Measured properties

[experimental] CeNi2Ge2 (I4/mmm, ThCr2Si2 type): Sommerfeld coefficient = 350 mJ/(mol K²)
[experimental] Zn (normal state): Sommerfeld coefficient = 0.628 mJ/(mol K²)
[experimental] CeCu2Si2 (heavy fermion, low temperature): Sommerfeld coefficient = 1000 mJ/(mol K²)
[experimental] PuPd2Sn: Sommerfeld coefficient = 180 mJ/(mol K²)
[experimental] CeIn3 (magnetically ordered state): Sommerfeld coefficient = 100 mJ/(mol K²)
[experimental] FeB: Sommerfeld coefficient = 10.33 mJ/(mol K²)
[experimental] Hg (solid): Sommerfeld coefficient = 1.8 mJ/(mol K²)
[experimental] CeRu2Si2 (tetragonal, approximate, zero field): Sommerfeld coefficient = 350 mJ/(mol K²)
[experimental] Cd2Re2O7: Sommerfeld coefficient = 30.2 mJ/(mol K²)
[experimental] Rb: Sommerfeld coefficient = 2.43 mJ/(mol K²)
[experimental] LiV2O4 (approximate, heavy-fermion low-temperature value): Sommerfeld coefficient = 420 mJ/(mol K²)
[experimental] Th0.9989U0.0011: Sommerfeld coefficient = 4.58 mJ/(mol K²)
[experimental] CeSb (Fm-3m, NaCl type): Sommerfeld coefficient = 20 mJ/(mol K²)
[experimental] Al10V (linear term fitted together with an Einstein term, below 5 K): Sommerfeld coefficient = 19 mJ/(mol K²)
[experimental] CoSc (Pm-3m, CsCl type): Sommerfeld coefficient = 2.96 mJ/(mol K²)
[experimental] Be (hex): Sommerfeld coefficient = 0.17 mJ/(mol K²)
[experimental] V (bcc): Sommerfeld coefficient = 9.8 mJ/(mol K²)
[experimental] Nb0.1Mo0.9 (bcc): Sommerfeld coefficient = 1.67 mJ/(mol K²)
[experimental] Nb: Sommerfeld coefficient = 8.37 mJ/(mol K²)
[experimental] V: Sommerfeld coefficient = 8.83 mJ/(mol K²)
[experimental] La: Sommerfeld coefficient = 10.5 mJ/(mol K²)
[experimental] Hg (R-3m, α, A10): Sommerfeld coefficient = 1.81 mJ/(mol K²)
[experimental] Mg: Sommerfeld coefficient = 1.23 mJ/(mol K²)
[experimental] C24K: Sommerfeld coefficient = 6.02 mJ/(mol K²)